CuScW2O8 [P2]
functional: PBEsol
unit cell volume (12 atoms): 135.6 Å³

wurtzite GaN [P63mc]
functional: r²SCAN
unit cell volume: 46.73 Å³
number of formula units Z: 2
volume per atom: 11.68 Å³

Sr6ZrO8 [Fm-3m]
functional: SOGGA11
cell volume (Z = 4): 1091 Å³

KLi2P [R-3m, no. 166]
functional: r2SCAN0
unit-cell volume (hexagonal axes, Z = 3): 260.5 Å³

MnRhBi [F-43m]
functional: HSE06
cell volume V (Z = 4): 247.4 Å³
volume per atom: 20.62 Å³

ClF2IK2 [I4mm, no. 107]
functional: PBEsol
volume of the conventional unit cell: 296.2 Å³
number of atoms in the cell: 12
volume per atom: 24.69 Å³

AgInTe2 (silver indium telluride) [P-4m2, no. 115]
functional: MS0
conventional cell volume: 133.1 Å³
number of formula units Z: 1

Br6MoRb [R-3m, no. 166]
functional: r²SCAN
volume of the unit cell (hexagonal axes, Z = 3): 800.6 Å³

Mg4N2Se [Cmcm]
functional: PET-OMat-S (machine-learned potential)
unit cell volume: 400.8 Å³
number of formula units Z: 4

CrF6Mg [R-3, no. 148]
functional: r²SCAN
volume of the unit cell (hexagonal axes): 288.5 Å³
number of formula units Z: 3

BO3SbSr3 [P6_3/mmc, no. 194]
functional: r²SCAN
unit cell volume (16 atoms): 338.2 Å³

MnMoS4 (manganese tetrathiomolybdate) [Cmm2, no. 35]
functional: r2SCAN+rVV10
volume of the unit cell (Z = 2): 212.9 Å³

ScZn4Zr [F-43m, no. 216]
functional: r²SCAN
unit-cell volume (24 atoms): 398.4 Å³

Ge5SiTi3 [C2, no. 5]
functional: PET-MAD-S 1.6 (machine-learned potential)
unit-cell volume: 278.6 Å³
number of formula units Z: 2

FeNiSb [F-43m]
functional: r²SCAN
volume of the unit cell (Z = 4): 197.5 Å³
volume per atom: 16.46 Å³

ZrSe2 (zirconium diselenide) [P6_3mc, no. 186]
functional: r2SCAN+D3(BJ)
unit cell volume: 155.4 Å³
number of formula units Z: 2